DFT results

## Br6 In1 Rb1 Tl2 (space group No. 148)
r²SCAN+rVV10 results
m_h* (ab plane): 1.4 m0
effective mass of holes in the c direction: 6.5 m0

## Tl2MgSnS4 (space group I-42m)
r²SCAN+rVV10 results
effective mass of electrons: 0.38 m0

## YFe7Co5 (space group Imm2)
r2SCAN results
ΔH_f: -0.10 eV/atom

## Ir1 La6 O12 (space group No. 148)
r2SCAN results
rms vibrational amplitude of lanthanum along a single axis at T = 0 K: 0.033 Å
rms vibrational amplitude of iridium along a single axis at T = 0 K: 0.027 Å
rms vibrational amplitude of oxygen along a single axis at T = 0 K: 0.059 Å

## Ba2Ga3Sn (space group Pmm2)
r2SCAN results
interband ε_2 at 0.5 eV: 12
interband ε_2 at 0.75 eV: 13
interband ε_2 at 1 eV: 12
interband ε_2 at 1.25 eV: 12
interband ε_2 at 1.5 eV: 22
interband ε_2 at 2 eV: 16

## Ga1 Se3 Te4 Y8 (space group No. 166)
r²SCAN+rVV10 results
orbital-resolved DOS at E_F for Y 4d (eV⁻¹ per Y atom): 0.48
orbital-resolved DOS at E_F for Ga 4s (eV⁻¹ per Ga atom): 0.003
orbital-resolved DOS at E_F for Ga 4p (eV⁻¹ per Ga atom): 0.12
orbital-resolved DOS at E_F for Te 5s (eV⁻¹ per Te atom): 0.004
orbital-resolved DOS at E_F for Te 5p (eV⁻¹ per Te atom): 0.066
orbital-resolved DOS at E_F for Se 4p (eV⁻¹ per Se atom): 0.040

## Ga2 Sc1 Zn2 Zr1 (space group No. 164)
r2SCAN results
modulus of rigidity (G): 80.0 GPa
Young's modulus: 191 GPa
Poisson coefficient: 0.20
crystal density: 6.57 g/cc
bulk modulus under hydrostatic loading: 104 GPa
A^U: 0.21

## Sb2 Se3 (space group No. 11), hole carriers
HSE06 + SOC results
Seebeck coefficient S at T = 900 K and doping concentration 1e+18 cm⁻³: 132 uV/K
Seebeck coefficient S at T = 900 K and doping concentration 1e+19 cm⁻³: 279 uV/K
Seebeck coefficient S at T = 900 K and doping concentration 1e+20 cm⁻³: 138 uV/K
Seebeck coefficient S at T = 900 K and doping concentration 1e+21 cm⁻³: 85 uV/K

## Ca1 Fe1 O5 Ta1 (space group No. 15)
HSE06 results
computed band gap: 4.29 eV

## Pt2 Te1 (space group No. 194)
PBEsol + SOC results
λ: 0.45
percentage of the electron-phonon coupling constant λ from the three lowest branches: 35 %
critical temperature for superconductivity: 0.41 K
anisotropic superconducting transition temperature: 0.53 K
McMillan superconducting critical temperature: 0.48 K
superconducting transition temperature from the Allen–Dynes formula: 0.49 K

## Tb₀.₉Sc₀.₁O₁.₅/4H-SiC interface
r²SCAN with hybrid band edges results
remark: a learned potential made the glass; 4f levels left out
valence band offset ΔE_v (positive if lower in the insulator): 2.562 eV

## Ir1 Mn1 Ni4 (space group No. 65)
r2SCAN results
interband ε_2 at 3 eV: 16
interband ε_2 at 5 eV: 6.0

## Cl1 O1 Ti1 (space group No. 59), temperature: 300 K
r²SCAN+U+rVV10 results
frequency below which phonons contribute 50% of κ_L in 100 nm grains: 127 cm-1
frequency below which phonons contribute 90% of κ_L in 100 nm grains: 410 cm-1

## Cd1 Mg1 Te2 (space group No. 26)
r²SCAN+rVV10 results
pressure shift rate of the highest-frequency vibrational mode: 9.1 cm-1/GPa
mode Grüneisen parameter γ of the highest optical phonon: 1.42
min. Grüneisen γ (modes ≥ 50 cm-1): -1.3
bulk modulus: 40 GPa

## In3 Ir2 Ni1 Y3 (space group No. 189)
r2SCAN results
EFG V_zz (Y): 4.79 ×10²¹ V/m²
quadrupole asymmetry parameter for yttrium: 0.89
EFG V_zz (Ni): 2.52 ×10²¹ V/m²
quadrupole asymmetry parameter for nickel: 0.00
Ni NQCC (absolute value): 9.86 MHz
highest ν_NQR(Ni): 4.93 MHz

## Ba1 O6 Pb1 Si2(010) surface (space group No. 63), atoms: as cut
r²SCAN+rVV10 results
surface ionization potential (semilocal DFT): 3.26 eV
E_vac − E_CBM (semilocal DFT): -1.15 eV

## Al1 Cu2 Mn1 Se4 (space group No. 82)
r2SCAN results
computed band gap: 0.00 eV

## anti-ReO3 Cu₃N, (001) biaxial strain, ε = +2.25%
PET-OMat-S (machine-learned potential) results
lowest Γ-point phonon frequency excluding acoustic modes (imaginary reported as negative): 92.15 cm-1

## SnCl₄·8H₂O (space group No. 15)
r²SCAN+rVV10 results
hole effective mass m_h* at 19° to the [101] axis: 6.8 m0
hole effective mass along the b axis: 14 m0
hole effective mass m_h* at 4° to the [101̄] axis: 15 m0

## tetragonal GeO₂(110) deposited on cubic CdSe(110)
r²SCAN+rVV10 with HSE06 band edges results
valence band offset ΔE_v (positive if lower in the substrate): -2.13 eV
conduction band offset ΔE_c (positive if lower in the substrate): 0.23 eV

## C₆H₆N₂OS₂ (space group No. 4)
r²SCAN+rVV10 results
average QTAIM atomic volume of C: 10.8 Å³
average QTAIM atomic volume of H: 5.3 Å³
average QTAIM atomic volume of O: 18.7 Å³
average QTAIM atomic volume of N: 15.7 Å³
average QTAIM atomic volume of S: 20.8 Å³

## P63/mmc Nb4AlC3(0001) on Fm-3m CaF2(110)
r²SCAN+rVV10 results
minimum distance across the interface d_min: 2.36 Å
interface dipole barrier: 2.51 eV

## F6 Li1 Sr1 Ti1 (space group No. 9)
r²SCAN+U results
energy separation to the next valence band of the same spin: 0.00 eV

## Ge1 In1 Ni2 (space group No. 59)
r2SCAN results
crystal density: 8.26 g/cc
E_compound − E_competing phases: 58 meV per atom
cohesive energy of the solid: 4.09 eV/atom
electronic density of states at the Fermi level N(E_F): 0.48 per eV per atom

## Al2 As3 B5 P4 (space group No. 160)
PET-OMAD-S (machine-learned potential) results
average volume per atom: 14.6 Å³ per atom

## La4 Ni3 Sn1 (space group No. 25)
r2SCAN results
DOS at E_F with SOC: 0.82 per eV per atom

## Ga2 Mg3 Pt3 (space group No. 193)
r2SCAN results
interband ε_2 at 3 eV: 7.1
interband ε_2 at 5 eV: 6.1

## Mo1 Nb3 Ta2 (space group No. 38)
r2SCAN results
bulk resistivity at room temperature: 19.4 uOhm cm

## Au1 C1 Ta1 V1 (space group No. 164)
r2SCAN results
ΔH_f: -0.41 eV/atom

## Ni3 Si5 Zn1 (space group No. 15)
r2SCAN results
DOS at E_F: 0.22 per eV per atom

## TiSnS2Se2 (space group Pm), at 2 GPa
HSE06+D3(BJ) results
density of states within about 0.2 eV of the Fermi energy: 0.097 states/eV per atom

## Be1 Ge1 Na2 P2 (space group No. 156)
PBEsol results
extinction coefficient k at 193 nm: 2.405